Calculated properties

rock-salt ScS | r2SCAN | volume of the conventional unit cell (8 atoms): 141.5 Å³